First-principles data

With HSE06 with spin–orbit coupling, we obtain for electrons in orthorhombic ZnCu2SiTe2Se2 [#42] a Seebeck coefficient at 300 K (doping 1e+18 per cm³) of -320 μV/K, a Seebeck coefficient at 300 K (doping 1e+19 per cm³) of -146 μV/K and a Seebeck coefficient at 300 K (doping 1e+20 per cm³) of -52 μV/K.

With r²SCAN+rVV10, we obtain for C12H11CuIN3S2 [P-1] an elastic constant (C11) of 15.8 GPa, an elastic constant (C12) of 6.7 GPa, an elastic constant (C13) of 11.4 GPa, an elastic constant (C22) of 15.4 GPa, an elastic constant (C23) of 11.1 GPa and an elastic constant (C33) of 16.3 GPa.

With r²SCAN, we obtain for orthorhombic CuRhSr2 [#38] a calculated band gap of 0.00 eV.

Calculations on holes in rhombohedral In2CaP2 [#166] with r²SCAN with spin–orbit coupling (remark: The undoped crystal's own electrons and holes change the coefficient by 10 μV/K or more up to 10¹⁸ per cm³ at 900 K, and the second set's often at heavier doping and lower temperature too. Those values hang on the gap, and on giving electrons and holes the same relaxation time. r2SCAN usually makes a gap too narrow. HSE06 gives these bands a gap of 1.12 eV) yield a Seebeck coefficient at 900 K (doping 1e+18 per cm³) of 447 μV/K, a Seebeck coefficient at 900 K (doping 1e+19 per cm³) of 312 μV/K and a Seebeck coefficient at 900 K (doping 1e+20 per cm³) of 138 μV/K.

With a learned potential, we obtain for amorphous Ta44Si24Al19Sc13 oxide a density of 4.963 g/cm³, a number density of 70.186 atoms/nm³ and a mean coordination of the cations of 4.948.

With HSE06 with spin–orbit coupling, we obtain for electrons in monoclinic V2Nb2SrO11 [#8] a Seebeck coefficient at 900 K (doping 1e+18 per cm³) of -754 μV/K, a Seebeck coefficient at 900 K (doping 1e+19 per cm³) of -556 μV/K, a Seebeck coefficient at 900 K (doping 1e+20 per cm³) of -361 μV/K and a Seebeck coefficient at 900 K (doping 1e+21 per cm³) of -185 μV/K.

Calculations on cubic GaAuYMg [#216] with HSE yield a volume of 20.5 Å³ per atom.

With r²SCAN+rVV10, we obtain for monoclinic PaSrBr6 [#15] an electron mass within layers of 48 m_e, an electron density of states mass of 19 m_e, an effective density of conduction states at 300 K of 2.1e+21 per cm³, a distance to the next conduction band of its spin of 0.00 eV, a distance to the conduction bottom of the other spin of 0.41 eV and a hole density of states mass of 23 m_e.

With HSE, we obtain for triclinic C14H11GdN2O11 [#2] a calculated least direct gap of 3.80 eV.

With GGA-PBEsol, we obtain for tetragonal ordered In2Sb0.5P0.5Bi [#82] a bulk modulus of 43 GPa.

With HSE, we obtain for holes in trigonal PrLi3Sb2 [#164] a highest power factor over relaxation time (300 K) of 5.3 ×10¹⁰ W/(m K² s), a highest power factor over relaxation time (600 K) of 19 ×10¹⁰ W/(m K² s) and a highest power factor over relaxation time (900 K) of 40 ×10¹⁰ W/(m K² s).

With r²SCAN with HSE06 band edges, we obtain for the beryllium self-interstitial in tetragonal BeSiP2 [#122] a transition level above valence band (+2/+1) of 1.20 eV, a transition level below conduction band (+2/+1) of 0.68 eV, a transition level above valence band (+1/0) of 1.56 eV and a transition level below conduction band (+1/0) of 0.31 eV.

Calculations on delafossite CuAlO2 [R-3m] (+2% uniaxial strain along [0001], other dimensions held) with r²SCAN0 yield a calculated smallest direct gap of 5.000 eV.

Calculations on a random alloy of MoSe0.222S1.778 [#194] with r²SCAN+rVV10 yield a volume of 18.4 Å³ per atom.

With r²SCAN, we obtain for tetragonal InCu2BS4 [#82] (evaluated at temperature T = 600 K) a frequency below which heat is carried (50%) of 48 cm-1 and a frequency below which heat is carried (90%) of 69 cm-1.

Calculations on the Na/InAs(001) interface with r²SCAN yield an interface energy of -0.74 J/m².

With HSE, we obtain for orthorhombic VSi2O6 [#61] a calculated band gap of 2.78 eV.

Calculations on a neutral S vacancy in Ba6Fe25S27 [P-4m2] (site 2g at 0 0.5 0.73, S-rich) with r²SCAN yield a unrelaxed formation energy of 3.47 eV and a change of net moment of 0.0 μB.

Calculations on monoclinic AuRhHf2 [#12] with r²SCAN yield an interband ε2 (3 eV) of 13 and an interband ε2 (5 eV) of 12.

With r²SCAN, we obtain for monoclinic scandium oxyfluoride (ScOF) [#14] (evaluated at temperature T = 600 K) a frequency below which heat is carried in 100 nm grains (50%) of 119 cm-1 and a frequency below which heat is carried in 100 nm grains (90%) of 421 cm-1.

With r²SCAN, we obtain for cubic Pd6ErNaO8 [#200] a density of 8.38 g/cm³ and an energy above competing phases of -30 meV/atom.

With r²SCAN, we obtain for orthorhombic FeYC [#74] a mean spins with what they induce (Fe) of 1.34 μB.

Calculations on monoclinic ordered CuGa0.5Al0.5SeS [#5] with r²SCAN (remark: signs depend on the cell's orientation) yield a piezoelectric strain coefficient (d14) of 0.6 pC/N, a piezoelectric strain coefficient (d16) of 1.0 pC/N, a piezoelectric strain coefficient (d21) of 0.8 pC/N, a piezoelectric strain coefficient (d22) of -0.3 pC/N, a piezoelectric strain coefficient (d23) of -0.5 pC/N and a piezoelectric strain coefficient (d25) of 0.9 pC/N.

With r²SCAN+rVV10 and r²SCAN, we obtain for monoclinic BGSe (BaGa4Se7) [#7] (remark: signs depend on the cell's orientation) a piezoelectric stress coefficient (e31) of 0.03 C/m², a piezoelectric stress coefficient (e32) of -0.14 C/m², a piezoelectric stress coefficient (e33) of 0.19 C/m² and a piezoelectric stress coefficient (e35) of 0.30 C/m².